DFT results

Within r²SCAN shifted to the HSE06 gap, ZnVO3F (#11) is found to have an energy at which direct absorption first reaches 1 per micrometre of 4.19 eV, a calculated absorption onset energy minus bandgap of 0.16 eV, an energy at which direct absorption first reaches 10 per micrometre of 4.28 eV, a coefficient of direct absorption for 589 nm light of 0.00 per μm and an ideal solar cell efficiency for a 0.5 μm thick absorber with direct absorption only of 0.0 %. Within HSE06, Ge-site Si complexed with a Ge-site vacancy (Si_Ge–V_Ge) in rutile GeO2 (remark: Si_Ge–v_Ge(+2) can rearrange into a lower defect; Si_Ge–v_Ge can rearrange into a lower defect; v_Ge(0) can rearrange into a lower defect; the host may rearrange around v_Ge(0); v_Ge can rearrange into a lower defect) is found to have a complex binding energy for p-type limit, E_F = E_v (energy released on pairing) of 0.16 eV. ZrPdAg (P63/mmc) was studied in r2SCAN, where its absorption cross section per unit volume of a small sphere in water from 400 to 700 nm equals 21 μm²/μm³ and its absorption cross section per unit volume of a small sphere in water from 700 to 1350 nm equals 6.0 μm²/μm³. Within r²SCAN with spin–orbit coupling, Ba3SrSn2 (Ibam) (remark: The undoped crystal's own electrons and holes change the coefficient by 10 μV/K or more up to 10¹⁸ per cm³ at 300 K, up to 10¹⁹ at 600 K and up to 10²⁰ at 900 K, and the second set's often at heavier doping and lower temperature too. Those values hang on the gap, and on giving electrons and holes the same relaxation time. r2SCAN usually makes a gap too narrow) is found to have an intrinsic c-axis thermopower at 300 K of -102 uV/K, an intrinsic c-axis thermopower at 600 K of 38 uV/K and an intrinsic c-axis thermopower at 900 K of 102 uV/K.